Ba₆Ni₂₅S₂₇ (Pm-3m, no. 221) by r2SCAN meta-GGA → energy above hull 41 meV/atom, cohesive energy 4.42 eV/atom, states at Fermi level 0.72 per eV per atom, unenhanced Sommerfeld coefficient 99.2 mJ/(mol K²), density 5.21 g/cm³
EuAu₅In (I-4m2, no. 119) by r2SCAN meta-GGA → energy above hull 0.0 meV/atom, cohesive energy 3.60 eV/atom, states at Fermi level 0.36 per eV per atom, unenhanced Sommerfeld coefficient 5.95 mJ/(mol K²), density 14.54 g/cm³, formation energy with spin-orbit coupling -0.507 eV/atom